Simulation summary

r2SCAN+rVV10 with HSE06 band edges gives Ce on Ti's site in alpha-TiNI (space group Pmmn) (in equilibrium with the phases into which the crystal would decompose) (remark: further charges may be stable) a formation energy (EF = Eg/2) of 2.17 eV.

HSE06 with spin–orbit coupling gives CsAg3S2 (space group C2/m, #12) an undoped electrical conductivity over relaxation time along the best-conducting direction at 900 K of 0.0031 ×10¹⁸ per Ω m s, an electrical conductivity divided by relaxation time (undoped, second-best conducting axis, 900 K) of 0.0020 ×10¹⁸ per Ω m s and an electrical conductivity divided by relaxation time (undoped, third-best conducting axis, 900 K) of 0.0019 ×10¹⁸ per Ω m s.

r2SCAN gives K4EuSi3O9 (space group Ama2, #40) an average atomic basin volume of potassium from Bader analysis of 19.1 Å^3, an average atomic basin volume of europium from Bader analysis of 18.7 Å^3, an average atomic basin volume of silicon from Bader analysis of 2.9 Å^3 and an average atomic basin volume of oxygen from Bader analysis of 17.3 Å^3.

r2SCAN predicts that Ti6O (space group P-31c, #163) (remark: elastically unstable) has a crystal density of 4.73 g/cm3.